Computed values

| crystal | space group | functional | remark | total spin moment [μB per formula unit] |
|---|---|---|---|---|
| Sc3Ag3VTe8 | R-3m | DFT (r2SCAN) | another spin order may be lower | 1.65 |